tetragonal SrIr4Ge2 [No. 136] was studied in r2SCAN, harmonic, where its r²SCAN maximum phonon frequency ω_max equals 242 cm-1, its r2SCAN frequency of the softest cell-doubling mode (imaginary shown as negative) equals 43 cm-1, its r2SCAN first phonon gap ω_top/ω_bottom (no gap = 1) equals 1.07, its single-axis r.m.s. atomic displacement √⟨u²⟩ of Ge at T = 0 K (r2SCAN meta-GGA) equals 0.0365 angstrom, its centroid of the Ge-projected phonon DOS calculated with r2SCAN equals 197 cm-1 and its average force constant of the Ge atoms from the r2SCAN meta-GGA equals 176 N/m.